1. Mn3Pd5 (P2/m): r2SCAN meta-GGA cell volume V 118.9 Å³, number of atoms in the cell 8
2. HfSiGe$_{2}$ (P$\bar{4}$m2): LAK cell volume V 104.5 Å³, number of formula units Z 1
3. MnFeAl$_{2}$ (P4/mmm): MACE-MPA-0 (machine-learned potential) cell volume V 49.77 Å³, number of formula units Z 1
4. ZrTa$_{3}$C$_{4}$ (Cmmm): HSE03 cell volume V (16 atoms) 182.6 Å³